Simulation summary

zinc-blende SnGe by DFT-PBE → unit cell volume 240.5 Å³, number of atoms in the cell 8
Rh2O3 in R-3c by DFT-PBE → unit cell volume (hexagonal axes) 325.2 Å³, number of formula units Z 6
trigonal Al5BP6 in No. 156 by DFT (r2SCAN) → unit cell volume (Z = 1) 229.1 Å³
monoclinic Ba3Bi2P4 in No. 15 by PET-OMAD-S+D3(BJ) (machine-learned potential) → unit cell volume (36 atoms) 1075 Å³, volume per atom 29.85 Å³
tetragonal InBN2 in No. 115 by PET-OMat-S (machine-learned potential) → volume of the unit cell 40.81 Å³, number of formula units Z 1, volume per atom 10.20 Å³
orthorhombic CdSn2ZnO4 in No. 44 by MACE-MPA-0+D3(BJ) (machine-learned potential) → cell volume 271.5 Å³, number of formula units Z 2
3R-silver gallium oxide by r2SCAN+D3(BJ) → cell volume V (hexagonal axes) 142.7 Å³, number of atoms in the cell 12
chalcopyrite silver indium diselenide by PET-OMat-S (machine-learned potential) → volume of the conventional unit cell 463.6 Å³, number of formula units Z 4
tetragonal HfGeO4 (hafnium germanate) in No. 141 by PET-OMAD-S (machine-learned potential) → cell volume (Z = 4) 276.2 Å³, volume per atom 11.51 Å³
tetragonal HgGa2GeAs4 in No. 82 by hybrid DFT (HSE06) → volume of the conventional unit cell (16 atoms) 385.9 Å³
tetragonal ZrSiS (zirconium silicon sulfide) in No. 129 by DFT-PBEsol → cell volume 99.51 Å³, number of formula units Z 2
LiMnI3 in C2/m by r2SCAN+U+rVV10 → volume of the unit cell 711.8 Å³, number of formula units Z 4
monoclinic RhPt2Cd in No. 12 by HSEsol → unit-cell volume (8 atoms) 120.5 Å³
tetragonal KNaNb2O6 (sodium potassium niobate) in No. 99 by hybrid DFT (HSE06) → unit cell volume (10 atoms) 126.4 Å³, volume per atom 12.64 Å³
In4Al2N3As3 in P3m1 by DFT-PBEsol → unit cell volume 233.0 Å³, number of atoms in the cell 12, volume per atom 19.41 Å³
orthorhombic CuSbSe in No. 31 by DFT (r2SCAN) → cell volume V 128.2 Å³, number of formula units Z 2, volume per atom 21.37 Å³
trigonal K3Bi2(PO4)3 in No. 147 by HSEsol → unit-cell volume 605.2 Å³, number of formula units Z 2
monoclinic CoMnS4 in No. 14 by DFT (r2SCAN) → unit cell volume 200.3 Å³, number of formula units Z 2
orthorhombic Bi2SbS4 in No. 74 by hybrid DFT (HSE06) → unit cell volume 737.4 Å³, number of atoms in the cell 28
SrBi3Fe3TiO12 in R3 by r2SCAN+U → conventional cell volume (hexagonal axes) 746.4 Å³, number of formula units Z 3
orthorhombic Ru5RhAl6 in No. 65 by PET-OMat-S (machine-learned potential) → unit cell volume 325.1 Å³, number of formula units Z 2
orthorhombic Ga2Al2PAs3 in No. 25 by r2SCAN+D3(BJ) → volume of the unit cell 176.1 Å³, number of formula units Z 1, volume per atom 22.01 Å³
orthorhombic WReTe4 in No. 59 by r2SCAN+rVV10 → volume of the unit cell 313.9 Å³, number of atoms in the cell 12
tetragonal BaS3 (barium trisulfide) in No. 113 by DFT-PBE → conventional cell volume (Z = 2) 205.8 Å³
CrCo2Ni9 in P4/mmm by DFT-PBEsol → cell volume 125.7 Å³, number of formula units Z 1, volume per atom 10.47 Å³
VMo3 in Fm-3m by DFT-PBEsol → cell volume (Z = 4) 234.5 Å³
LiTa(BO3)2 in R-3 by DFT (r2SCAN) → unit-cell volume (hexagonal axes, Z = 3) 295.2 Å³
orthorhombic Ti2TaNbB8 in No. 47 by PET-OMat-S (machine-learned potential) → unit cell volume 107.0 Å³, number of formula units Z 1
marcasite-type ruthenium diantimonide in No. 58 by DFT (r2SCAN) → unit cell volume 129.0 Å³, number of formula units Z 2, volume per atom 21.50 Å³
PtRu3GeSi3 in Pm by PET-OMat-S (machine-learned potential) → unit cell volume 114.6 Å³, number of atoms in the cell 8
rhombohedral LuSiO in No. 166 by WC → unit-cell volume (hexagonal axes) 288.0 Å³, number of atoms in the cell 18, volume per atom 16.00 Å³
rhombohedral RaSnCl6 in No. 148 by revTPSS → cell volume (hexagonal axes, Z = 3) 663.9 Å³